DFT results

CaY3Pt8 [P3m1] | DFT (r2SCAN) | energy above hull 87 meV/atom | cohesive energy 6.07 eV/atom | states at Fermi level 0.54 per eV per atom | unenhanced Sommerfeld coefficient 15.4 mJ/(mol K²) | density 13.8 g/cm³ | formation energy with spin-orbit coupling -1.064 eV/atom
Pt2RhGe [P4/mmm] | DFT (r2SCAN) | energy above hull 102 meV/atom | cohesive energy 5.45 eV/atom | states at Fermi level 0.57 per eV per atom | unenhanced Sommerfeld coefficient 5.40 mJ/(mol K²) | density 16.01 g/cm³ | formation energy with spin-orbit coupling -0.259 eV/atom
Ba1 Pd1 Sb2 Zn1 [P4/nmm] | r2SCAN+rVV10 | energy above hull 14 meV/atom | cohesive energy 3.56 eV/atom | states at Fermi level 0.27 per eV per atom | unenhanced Sommerfeld coefficient 3.15 mJ/(mol K²) | density 7.38 g/cm³ | formation energy with spin-orbit coupling -0.774 eV/atom
amorphous Ge25As15Te60 | r2SCAN+rVV10 (remark: a learned potential made the glass) | vibrational entropy at 300 K 5.56 k_B per atom | zero-point energy 21.2 meV/atom
a-Si38H35C27 (mass density 2.136 g cm⁻³) | r2SCAN+rVV10 (remark: a learned potential made the glass; the alloy has partly unmixed) | vibrational entropy at 300 K 1.167 k_B per atom | zero-point energy 145 meV/atom
a-Hf0.74Si0.19Al0.07O0.824N0.761 | r2SCAN+rVV10 (remark: a learned potential made the glass) | vibrational entropy at 300 K 2.24 k_B per atom | zero-point energy 76.9 meV/atom
Ce2 N6 Sm1 Y3 [C2/m] | DFT (r2SCAN) | energy above hull 11 meV/atom | states at Fermi level 0.34 per eV per atom | unenhanced Sommerfeld coefficient 9.7 mJ/(mol K²) | density 7.00 g/cm³ | net moment without the 4f moments of Sm 0.00 μB per formula unit
Hf6 Ni1 Rh5 [Immm] | DFT (r2SCAN) | energy above hull 73 meV/atom | cohesive energy 6.63 eV/atom | states at Fermi level 0.63 per eV per atom | unenhanced Sommerfeld coefficient 17.8 mJ/(mol K²) | density 13.38 g/cm³ | formation energy with spin-orbit coupling -0.806 eV/atom
Al1 Au1 Pd1 [Cmcm] | DFT (r2SCAN) | energy above hull 39 meV/atom | cohesive energy 4.29 eV/atom | states at Fermi level 0.27 per eV per atom | unenhanced Sommerfeld coefficient 1.89 mJ/(mol K²) | density 11.94 g/cm³ | formation energy with spin-orbit coupling -0.592 eV/atom
Ni1 Si2 [Fm-3m] | r2SCAN+DMFT at 600 K with a fixed double counting | magnetic ions' share of the states at the poorer edge of the gap by DMFT, taken as 0 if there is no gap or a wide band sets it 0.00 % | electronic heat capacity coefficient by DMFT 1.89 mJ/(mol K²)
BiCuNiS3 [P212121] | DFT (r2SCAN) | isochoric heat capacity (50 K) 41.4 J/(mol K) | isochoric heat capacity (100 K) 81.0 J/(mol K) | isochoric heat capacity (200 K) 122.4 J/(mol K) | isochoric heat capacity (298 K) 136.2 J/(mol K) | isochoric heat capacity (600 K) 145.8 J/(mol K) | isochoric heat capacity (1000 K) 148.2 J/(mol K)
Al1 Co5 [P-62m], -2% equibiaxial strain in (0001) | PBEsol+DMFT | electronic heat capacity coefficient γ 61.86 mJ/(mol K²)
wurtzite MgTe [P63mc] | DFT (r2SCAN) | lowest optical phonon at the zone centre (negative if imaginary) 41.86 cm⁻¹ | mean linear thermal expansion coefficient at 300 K 5.065 10⁻⁶/K | thermal expansion coefficient across the c axis at 300 K 5.792 10⁻⁶/K | mean Grüneisen parameter at 300 K 0.498 | heat capacity at constant pressure at 300 K 47.02 J/(mol K) | entropy at 298.15 K 75.76 J/(mol K); vs experimental value: standard entropy 74.5 J/(mol K) (hexagonal, 298 K)
Ca1 Ni1 Sr1 [P2_1/m] | r2SCAN+rVV10 | energy above hull 81 meV/atom | cohesive energy 3.00 eV/atom | states at Fermi level 0.78 per eV per atom | unenhanced Sommerfeld coefficient 5.55 mJ/(mol K²) | density 3.10 g/cm³
Al1 Pt1 Sr1 [P4/nmm] | DFT (r2SCAN) | energy above hull 0.0 meV/atom | cohesive energy 4.64 eV/atom | states at Fermi level 0.60 per eV per atom | unenhanced Sommerfeld coefficient 4.20 mJ/(mol K²) | density 7.30 g/cm³ | formation energy with spin-orbit coupling -0.931 eV/atom
C1 Cu1 La1 [C2/m] | DFT (r2SCAN) | energy above hull 28 meV/atom | cohesive energy 5.38 eV/atom | states at Fermi level 0.56 per eV per atom | unenhanced Sommerfeld coefficient 3.96 mJ/(mol K²) | density 6.29 g/cm³